DFT results

When n-type conduction in YAgP2S6 (P-31c) is calculated with r²SCAN+SOC, the (PF/τ)_max (300 K) is 19 ×10¹⁰ W/(m K² s), the (PF/τ)_max (600 K) is 34 ×10¹⁰ W/(m K² s) and the (PF/τ)_max (900 K) is 41 ×10¹⁰ W/(m K² s).
When La2PtSi (Amm2) is calculated with r²SCAN, the PDOS(EF) of lanthanum 5d orbitals per eV per atom of La is 0.45, the PDOS(EF) of lanthanum 4f orbitals per eV per atom of La is 0.062, the PDOS(EF) of platinum 5d orbitals per eV per atom of Pt is 0.13 and the PDOS(EF) of silicon 3p orbitals per eV per atom of Si is 0.33.
We ran HSE06 on RhV3S6 (P-1) and found that its computed band-gap energy is 1.03 eV.
When the (11-20) MgBe2P2 surface (P-3m1) (film thickness 7.3 Å) is calculated with r²SCAN, the γ_surf is 0.92 J m-2.
When NiRh3Zn4 (P4/mmm) is calculated with r²SCAN, the elastic shear modulus is 80.7 GPa, the elastic modulus is 212 GPa, the Poisson's ratio σ is 0.31, the crystallographic density Dx is 10.1 g/cm^3, the bulk modulus B is 189 GPa and the universal anisotropy index A^U is 0.92.
We ran r²SCAN on Dy4Ni13C4 (Cmmm) (remark: metallic, and in good metals electrons carry most of the heat) and found that its bulk modulus divided by modulus of rigidity is 2.48, its vl is 5.40 km/s, its shear wave velocity is 2.76 km/s, its average sound speed v_avg is 3.10 km/s, its Debye temperature TD is 396 K and its lower limit of lattice thermal conductivity is 1.1 W/(m·K).
When LiCdSBr (P3m1) is calculated with r²SCAN+rVV10, the effective hole mass parallel to the ab plane is 0.61 mₑ and the hole effective mass along [001] is 16 mₑ.
When the (110) Sr2YTaO6 surface (I4/m) (O-terminated, with 2 Sr beneath, from the bulk band edges) is calculated with r²SCAN, the E_vac − E_VBM is 4.81 eV.
When Y8Co (P-62m) is calculated with r²SCAN+SOC, the m_orb(Co) for M ∥ a is 0.057 μ_B.
We ran r²SCAN on Mg2RhGeSi (C2/m) and found that its PDOS(EF) of rhodium 4d orbitals per eV per atom of Rh is 0.33, its PDOS(EF) of germanium 4s orbitals per eV per atom of Ge is 0.022, its PDOS(EF) of germanium 4p orbitals per eV per atom of Ge is 0.38 and its PDOS(EF) of silicon 3p orbitals per eV per atom of Si is 0.28.
We ran r²SCAN+rVV10 on Sr2CaGeN (P4/mmm) and found that its unscreened Drude plasma energy is 2.60 eV, its lowest principal unscreened plasma frequency is 2.13 eV, its lowest plasmon frequency is 2.08 eV, its transparency bandwidth above the plasmon resonance is 0.00 eV, its total solar absorptance of an opaque surface is 66 % and its visible transmittance T_vis at a film thickness of 10 nm is 71 %.
We ran r²SCAN+D3(BJ) on LiBaInBi2 (I-4m2) (remark: doubtful: it includes the strain energy of another functional's geometry) and found that its E_form is -0.71 eV per atom.
When a film of Ni(111) on MgTiO3(10−14) is calculated with r²SCAN+rVV10 with HSE06 band edges, the electron barrier height is 1.24 eV.
When Pmc21 InGaN2(100) [wurtzite (11-20)] on I-42m Cu2ZnGeSe4(001) is calculated with r²SCAN+rVV10, the work of separation per unit area is 1.30 J m-2, the minimum atom–atom distance between film and substrate is 1.91 angstrom and the interface dipole (ID) is 0.136 eV.
When SrAgLiSi2 (I-4m2) (on the lattice of SrAgCuSi2) is calculated with r²SCAN, the N(E) within ~0.2 eV of EF is 0.334 states/eV per atom, the Drude plasma energy ħω_p averaged over directions is 4.973 eV, the bare in-plane plasma frequency ωp,ab is 4.558 eV, the ωp ∥ c is 5.714 eV, the direction-averaged ρλ is 14.52 10⁻¹⁶ Ω m² and the product of resistivity and electron mean free path in the ab plane is 16.86 10⁻¹⁶ Ω m².
When CuIn8 (I4/mmm) (at a pressure of 2 GPa) is calculated with PBEsol, the atomic volume is 22.5 Å³ per atom.